{"compound": "D022 HfGa3", "method": "DFT-r2SCAN", "stiffness matrix element C11 [GPa]": 204, "stiffness matrix element C12 [GPa]": 98.7, "stiffness matrix element C13 [GPa]": 54.0, "stiffness matrix element C33 [GPa]": 208, "stiffness matrix element C44 [GPa]": 83.9, "stiffness matrix element C66 [GPa]": 125}
{"compound": "ZnIrF6", "space_group": "P-31c, No. 163", "method": "DFT-r2SCAN", "hull distance [meV per atom]": 6, "cohesion energy [eV atom⁻¹]": 3.74, "density ρ [g/cm³]": 6.29, "formation energy per atom including spin-orbit coupling [eV atom⁻¹]": -2.039, "spin-orbit-corrected cohesive energy E_coh [eV atom⁻¹]": 3.68}
{"compound": "C14H14Cl2N2O4", "space_group": "P-1, No. 2", "method": "r2SCAN+rVV10", "me* (DOS) [m_e]": 11, "NC (300 K) [cm⁻³]": 9.4e+20, "energy of the next conduction band above the lowest one [eV]": 0.01, "hole effective mass [m_e]": 2.7, "valence-band density-of-states effective mass [m_e]": 3.0, "effective density of states in the valence band at 300 K [cm⁻³]": 1.3e+20}
{"compound": "B2 MnPd", "space_group": "Pm-3m", "method": "mBEEF", "remark": "not the ground state; doubtful", "avg. Fermi velocity vF [10⁵ m/s]": 5.366}
{"compound": "Sc4Pt3Sn", "space_group": "P4/mmm", "method": "RPBE", "N adsorption energy (RPBE) [eV]": -1.01}
{"compound": "orthorhombic caesium sulphate", "system": "O_i center", "method": "r2SCAN with HSE06 band edges", "E_ZPL (electron capture, initial charge 0) [eV]": 3.78}
{"compound": "α-quartz beryllium fluoride", "space_group": "P3121, No. 152", "system": "holes", "method": "r2SCAN + SOC", "remark": "The holes are so heavy that they may hop rather than move in bands, which the calculation assumes", "absolute Seebeck coefficient S(T = 600 K) at doping level N = 1e+18 cm⁻³ [μV K⁻¹]": 902, "absolute Seebeck coefficient S(T = 600 K) at doping level N = 1e+19 cm⁻³ [μV K⁻¹]": 704, "absolute Seebeck coefficient S(T = 600 K) at doping level N = 1e+20 cm⁻³ [μV K⁻¹]": 506, "absolute Seebeck coefficient S(T = 600 K) at doping level N = 1e+21 cm⁻³ [μV K⁻¹]": 307}
{"compound": "MgHg3O4", "space_group": "P-1", "method": "r2SCAN+rVV10", "atomic volume [Å³ per atom]": 14.5}
{"compound": "Cr2Pt9Zn", "space_group": "P4/mmm", "method": "DFT-r2SCAN", "total DOS at the Fermi energy calculated with SOC [per eV per atom]": 0.98, "spin-orbit-corrected cohesive energy E_coh [eV atom⁻¹]": 4.90}
{"compound": "C16H20O", "space_group": "P21, No. 4", "method": "r2SCAN+rVV10", "electron effective mass [m_e]": 3.50}
{"compound": "Ba2SiSe5", "space_group": "Cm", "system": "neutral Se vacancy (site 3 of 4), 32-atom cell", "method": "HISS", "computed largest eigenvalue gap in the neighborhood of the Fermi level [eV]": 2.432, "computed E_gap (HOMO-LUMO) [eV]": 2.432}
{"compound": "Lu3CuO5", "space_group": "P21/c", "method": "DFT-r2SCAN", "atomic volume [Å³ per atom]": 14.2}
{"compound": "Ti3Sn2V(PO4)6", "space_group": "R3", "method": "r2SCAN+U", "depth of the other spin channel's band edge below the valence band maximum [eV]": 2.39, "spin splitting between the conduction band edges [eV]": 0.52}
{"compound": "EuAuAs", "space_group": "P63/mmc", "method": "DFT-r2SCAN", "remark": "metallic, and in good metals electrons carry most of the heat", "B/G": 1.97, "longitudinal speed of sound [km s⁻¹]": 3.37, "transverse elastic wave velocity vt [km s⁻¹]": 1.85, "vm [km s⁻¹]": 2.06, "Debye temperature (ΘD) [K]": 214, "lower limit of lattice thermal conductivity [W/(m·K)]": 0.48}
{"compound": "Li2TaNbO6", "space_group": "Imm2, No. 44", "method": "DFT-HSE06", "computed electronic band gap [eV]": 4.10}
{"compound": "Ag2BrI", "system": "ultrathin sheet, double layer, 180° relative rotation, I facing a hollow of the other layer", "method": "rev-vdW-DF2", "computed direct gap Eg,dir [eV]": 1.153}